DFT results

r2SCAN+D3(BJ) gives Sr2TeCl2 (space group R-3m) a calculated smallest direct gap of 3.590 eV.

AM05 gives ordered Ba0.5Sr0.5Zr0.5Ti0.5O3 (space group P4mm, No. 99) a volume of 13.4 Å³ per atom.

r2SCAN+rVV10 with HSE06 band edges predicts that cubic rubidium bromide (100) with a cubic cesium tellurium chloride (100) overlayer has a valence offset (film less substrate) of 0.32 eV and a conduction offset (film less substrate) of -1.85 eV.

WC predicts that CuInSSe (space group Cc) (remark: doubtful: it includes the strain energy of another functional's geometry) has a formation energy of -0.46 eV per atom.

r²SCAN gives LaRhSn2 (space group Cmcm, No. 63) a mean Bader basin volume (La) of 23.3 Å³, a mean Bader basin volume (Rh) of 22.1 Å³ and a mean Bader basin volume (Sn) of 24.9 Å³.

r²SCAN predicts that Sc2Co4Ga3 (space group Cmce, No. 64) has an electrons per atom (filled shells, Sc 3d) of 1.9, a band centre from the Fermi level (filled shells, Sc 3d) of -2.03 eV, an electrons per atom (filled shells, Co 3d) of 7.9, a band centre from the Fermi level (filled shells, Co 3d) of -2.17 eV, an electrons per atom (filled shells, Ga 4s) of 1.2 and a band centre from the Fermi level (filled shells, Ga 4s) of -7.19 eV.

r²SCAN gives InBi (space group P-6m2, No. 187) (+2% uniaxial strain along [0001], other dimensions held) a calculated band gap of 0.00 eV.

r²SCAN predicts that La4Au3Ga (space group Pmm2, No. 25) has a field gradient Vzz (Ga) of 2.24 ×10²¹ V/m², a field gradient's asymmetry (Ga) of 0.76, a quadrupole coupling size (Ga) of 9.27 MHz and a highest NQR line (Ga) of 5.06 MHz.